First-principles data

compound, symmetry, method, remark, result
Ni2YP2, P-3m1, SCAN+rVV10, -, volume of the conventional unit cell 77.19 Å³; number of formula units Z 1
PtFeCo, I4mm, MACE-MPA-0 (machine-learned potential), doubtful: it relaxed to a cell whose proportions differ from the given one's by over 8%, volume of the conventional unit cell 78.78 Å³; number of atoms in the cell 6
potassium tetrafluoroargentate(II), Cmce, DFT (r2SCAN), -, volume of the conventional unit cell (Z = 4) 492.2 Å³
NiCaF4, C2/c, r2SCAN+U, -, volume of the conventional unit cell (24 atoms) 293.3 Å³
magnesium telluride, P4_2/mnm, hybrid DFT (HSE06), -, volume of the conventional unit cell (8 atoms) 281.5 Å³; volume per atom 35.18 Å³
In4GeSb2Te, I-42m, PET-MAD-S 1.6 (machine-learned potential), -, volume of the conventional unit cell 539.8 Å³; number of atoms in the cell 16; volume per atom 33.73 Å³
ordered Si0.625Ge0.375, P-43m, DFT (PBE), -, volume of the conventional unit cell 173.4 Å³; number of atoms in the cell 8; volume per atom 21.68 Å³
Pb3CdRh2, Fmm2, DFT (PBE), -, volume of the conventional unit cell (Z = 4) 529.6 Å³